First-principles data

Within DFT (PBEsol), the cesium lithium cadmium fluoride Cs₂LiCdF₆ (#139) is found to have a lowest optical phonon at the zone centre (negative if imaginary) of 76.13 cm⁻¹.

ZrPtAg (I4mm) was studied in hybrid DFT (HSE06), where its lowest optical phonon at the zone centre (negative if imaginary) equals 114.8 cm⁻¹.

Within DFT (PBEsol), TiIrCoGe (I-4m2) (+2% uniaxial strain along [001], other dimensions held) is found to have a lowest optical phonon at the zone centre (negative if imaginary) of 112.0 cm⁻¹.

the beryllium zinc telluride BeZn₃Te₄ (#160) was studied in DFT (r2SCAN), where its lowest optical phonon at the zone centre (negative if imaginary) equals 37.52 cm⁻¹.

TiIr₄Al₅ intermetallic (#123) was studied in DFT (PBEsol), where its lowest optical phonon at the zone centre (negative if imaginary) equals 62.09 cm⁻¹.

Si₄GeSn₃ (#3) (uniaxially strained by +2.4% along [001], zero transverse strain) was studied in DFT (r2SCAN), where its lowest optical phonon at the zone centre (negative if imaginary) equals 62.85 cm⁻¹.

Within B3LYP, Nb₄Rh₄Ga₂BiSb (#82) is found to have a lowest optical phonon at the zone centre (negative if imaginary) of 89.94 cm⁻¹.

Hf₂Mo intermetallic (#63) (under uniaxial strain of +1% in the [010] direction) was studied in DFT (PBEsol), where its lowest optical phonon at the zone centre (negative if imaginary) equals 72.55 cm⁻¹.

Cd3Hg2Se3Te2 (Cm) was studied in DFT (r2SCAN), where its lowest optical phonon at the zone centre (negative if imaginary) equals 17.78 cm⁻¹.

Within rVV10, Hg₃Sb₂I₂ (#2) (remark: doubtful: it relaxed to a cell whose proportions differ from the given one's by over 8%) is found to have a lowest optical phonon at the zone centre (negative if imaginary) of 14.86 cm⁻¹.

B4PAsSb2 (R3m) was studied in DFT (r2SCAN), where its lowest optical phonon at the zone centre (negative if imaginary) equals 82.73 cm⁻¹.

Within rev-vdW-DF2, AuPt intermetallic (#187) is found to have a lowest optical phonon at the zone centre (negative if imaginary) of 111.5 cm⁻¹.